First-principles data

Si(110) (Fd-3m)/AlGaN2(100) (Pmc2_1) [wurtzite (11-20)] heterojunction, lattice match 2
functional: r²SCAN+rVV10 with HSE06 band edges
VBO (Si relative to AlGaN2): 2.62 eV
CBO (Si relative to AlGaN2): -0.651 eV

Ca2TiGeO6 (P4/mmm)
functional: r2SCAN
ΔE_hull: 67 meV per atom
crystal binding energy relative to isolated atoms: 5.90 eV per atom
ρ: 4.52 g/cc

monoclinic In4Sb3P (Cm, no. 8), uniaxial [001] strain of +2%, laterally clamped
functional: PBEsol
lowest optical phonon frequency at Γ (imaginary shown as negative): 28.17 cm^-1

monoclinic Ti6CS2 (C2/m, no. 12)
functional: r2SCAN
ΔH_f: -1.1 eV per atom